tetragonal silver copper iodide (AgCu₂I₄) (P4̄2m), under 1 GPa pressure | BEEF-vdW | reflectance at 589 nm 10.50 % | refractive index at 589 nm 1.954 | extinction coefficient at 589 nm 0.077 | refractive index at 193 nm 2.591 | extinction coefficient at 193 nm 1.446
ZrPt6Cu (P4/mmm), at 16 GPa | DFT (r2SCAN) | reflectance at 589 nm 56.88 % | refractive index at 589 nm 4.331 | extinction coefficient at 589 nm 3.428 | extinction coefficient at 193 nm 1.970
BaYPdNiO5 (P4mm), on the lattice of BaYCuNiO5 | DFT (r2SCAN) | reflectance at 589 nm 38.42 % | refractive index at 589 nm 1.823 | extinction coefficient at 589 nm 1.968 | refractive index at 193 nm 2.050 | extinction coefficient at 193 nm 0.661
trigonal MoNb₃C₂N₂ (P3m1) | DFT (r2SCAN) | reflectance at 589 nm 47.00 % | refractive index at 589 nm 4.143 | refractive index at 193 nm 2.212 | extinction coefficient at 193 nm 2.307
tetragonal intermetallic TiW₂Mn (P4/nmm) | DFT (r2SCAN) | reflectance at 589 nm 55.99 % | refractive index at 589 nm 4.144 | refractive index at 193 nm 1.262
orthorhombic magnesium vanadium gallium oxide (MgVGaO₄) (Imma) | DFT-PBEsol | reflectance at 589 nm 11.97 % | refractive index at 589 nm 2.044 | extinction coefficient at 589 nm 0.148 | refractive index at 193 nm 2.206 | extinction coefficient at 193 nm 1.073
tetragonal iron palladium arsenide (FePdAs) (P4/nmm), in the FePdP lattice | DFT (r2SCAN) | reflectance at 589 nm 51.36 % | refractive index at 589 nm 2.983 | extinction coefficient at 589 nm 2.944 | refractive index at 193 nm 2.042 | extinction coefficient at 193 nm 1.724
A15 Cr₃Ge | SCAN | reflectance at 589 nm 66.95 % | refractive index at 589 nm 4.391 | extinction coefficient at 589 nm 4.908 | refractive index at 193 nm 1.755 | extinction coefficient at 193 nm 2.033
tetragonal Ga₂Rh₂ZrHfMg₂ (P4̄m2) | DFT-PBEsol (remark: doubtful: the k-mesh, or the interpolation on it, may be too coarse) | reflectance at 589 nm 46.19 % | refractive index at 589 nm 3.292 | extinction coefficient at 589 nm 2.459